Ca3WO6 in C2/m was studied in r²SCAN, where its stiffness coefficient c46 equals -2.4 GPa.

PdCuTe2Se2 in P2/m (3 + 3 superlattice) was studied in r²SCAN, where its formation enthalpy equals -0.14 eV atom⁻¹.

Within r²SCAN, Tl4Sb2O5 in Cm is found to have a formation energy relative to the convex hull of 57 meV per atom, a cohesion energy of 3.53 eV atom⁻¹, a density of 7.28 g/cm³ and a formation energy E_f calculated with spin–orbit coupling (SOC) of -0.962 eV atom⁻¹.

Within r²SCAN, LaRhSn5 in P4/mmm is found to have an EFG Vzz (La) of 3.26 ×10²¹ V/m², an asymmetry parameter of the electric field gradient at La of 0.00, a size of the La NMR quadrupolar coupling CQ of 16.2 MHz and a highest zero-field quadrupole resonance frequency of the La nuclei of 3.48 MHz.